DFT results

We ran MACE-MPA-0 (machine-learned potential) on Ru3Cu2Al5 [P2/m] and found that its unit cell volume (10 atoms) is 134.3 Å³ and its volume per atom is 13.43 Å³.
When AlRbS2 [C2/c, no. 15] is calculated with DFT-LDA, the unit-cell volume (Z = 4) is 413.2 Å³.
When Ga2InP3 [I-4m2, no. 119] is calculated with GFN1-xTB (tight binding), the unit cell volume (12 atoms) is 281.2 Å³ and the volume per atom is 23.43 Å³.
When GePb [P6_3mc, no. 186] is calculated with DFT (r2SCAN), the unit cell volume is 127.2 Å³ and the number of formula units Z is 2.